Simulation summary

At the r²SCAN level, Rh2O3 (Pbcn) shows a total spin moment per formula unit of 0.00 μB. According to GGA-PBEsol, orthorhombic iron platinum boride (FePtB2) (Amm2, No. 38) (remark: another spin order may be lower) has a total spin moment per formula unit of 1.15 μB. According to r²SCAN, orthorhombic HfMnZn2 intermetallic (Pmn21, No. 31) has a total spin moment per formula unit of 2.8 μB. At the r²SCAN level, orthoferrite FeO3Tb (remark: 4f moments left out) shows a total spin moment per formula unit of 0.00 μB. According to r²SCAN, trigonal cerium uranium oxide (Ce2UO6) (P-3m1, No. 164) has a total spin moment per formula unit of 2.00 μB. At the r²SCAN level, tetragonal Nb5Mo4Co intermetallic (P4/mmm, No. 123) shows a total spin moment per formula unit of 1.47 μB. At the r²SCAN level, orthorhombic AcClS (Pca21, No. 29) shows a total spin moment per formula unit of 0.00 μB. At the r2SCAN+rVV10 level, tetragonal lanthanum cobalt oxide (La2CoO4) (I4/mmm, No. 139) (remark: other calculations of this phase find no net moment) shows a total spin moment per formula unit of 2.27 μB. At the r²SCAN level, tetragonal BiCl2PrSe2 (P4mm, No. 99) (remark: another spin order may be lower) shows a total spin moment per formula unit of 2.00 μB. According to r2SCAN+U, rhombohedral Co10Ge3O16 (R-3m, No. 166) has a total spin moment per formula unit of 12.00 μB. At the r²SCAN level, orthorhombic AgH2InP2Sr2 (Pmna, No. 53) shows a total spin moment per formula unit of 0.00 μB. At the r2SCAN+rVV10 level, orthorhombic P2Ru2Se (Cmc21, No. 36) shows a total spin moment per formula unit of 0.00 μB.